First-principles data

Q: What does r2SCAN give for CsKPbF6 in P312?
A: The formation energy is -2.60 eV per atom.

Q: What does r2SCAN give for Sn3Se3S in P21/m?
A: The formation energy is -0.41 eV per atom.

Q: What does r2SCAN+rVV10 give for LiMgBrCl<sub>2</sub> in P2<sub>1</sub>/m, no. 11?
A: The formation energy is -2.01 eV per atom.

Task: estimate the HSE06 result for ZrGa<sub>2</sub> in Cmcm, no. 63.
Answer: formation energy -0.51 eV per atom

Q: What does LDA give for Si<sub>3</sub>C<sub>2</sub> in I-4m2, no. 119 (remark: doubtful: it includes the strain energy of another functional's geometry)?
A: The formation energy is 0.61 eV per atom.

Q: What does r2SCANh give for YBiO<sub>4</sub> in P2/c, no. 13?
A: The formation energy is -2.19 eV per atom.

Q: What does r2SCAN+D3(BJ)-ATM give for SrCu<sub>2</sub>Al in P6<sub>3</sub>/mmc, no. 194?
A: The formation energy is -0.24 eV per atom.

Q: What does r2SCAN give for Sm3Co4Ge13 in Pm-3n?
A: The formation energy is -0.32 eV per atom.

Task: estimate the r2SCAN result for SrNb<sub>2</sub>O<sub>5</sub> in P2/m, no. 10.
Answer: formation energy -3.01 eV per atom

Q: What does r2SCAN give for Nb<sub>7</sub>Ge in Pm-3, no. 200?
A: The formation energy is -0.18 eV per atom.

Task: estimate the r2SCAN result for CdSiAs<sub>2</sub> in Ama2, no. 40.
Answer: formation energy -0.09 eV per atom
As measured, CdSiAs2 (I-42d) has a formation enthalpy of -74.5 kJ/mol.

Task: estimate the r2SCAN result for Ti<sub>2</sub>VCu in P4/mmm, no. 123.
Answer: formation energy -0.05 eV per atom

Task: estimate the r2SCAN result for La<sub>2</sub>Cu<sub>2</sub>O<sub>2</sub>TeS in P4mm, no. 99.
Answer: formation energy -2.17 eV per atom

Q: What does MS1 give for CaSrSTe in R3m?
A: The formation energy is -2.00 eV per atom.

Q: What does r2SCAN give for PbScO(AsO<sub>4</sub>) in C2/c, no. 15?
A: The formation energy is -2.20 eV per atom.

Q: What does r2SCAN+U+rVV10 give for Mn5VO12 in C2/m?
A: The formation energy is -1.85 eV per atom.

Task: estimate the r2SCAN result for alpha-AgSbS<sub>2</sub> in C2/c, no. 15.
Answer: formation energy -0.26 eV per atom
As measured, AgSbS2 (phase not stated) has a formation enthalpy of -103 kJ/mol (298 K, EMF).

Q: What does r2SCAN give for Nb2AsP in Pmn21?
A: The formation energy is -0.84 eV per atom.

Task: estimate the BEEF-vdW result for AlTiNbO<sub>6</sub> in Pc, no. 7.
Answer: formation energy -2.87 eV per atom

Q: What does HSE06, corrected for spin-orbit coupling give for Hf<sub>2</sub>InC MAX phase?
A: The formation energy is -0.81 eV per atom.

Task: estimate the MACE-MPA-0 (machine-learned potential) result for AlB4P5 in Imm2.
Answer: formation energy -0.28 eV per atom

Task: estimate the rVV10 result for TaMoS<sub>4</sub> in Pmma, no. 51.
Answer: formation energy -1.05 eV per atom

Q: What does r2SCAN give for LaGaSiN in P4/nmm, no. 129?
A: The formation energy is -0.77 eV per atom.

Q: What does r2SCAN+U+rVV10 give for KCuMn<sub>2</sub>Br<sub>8</sub> in P-3, no. 147?
A: The formation energy is -0.98 eV per atom.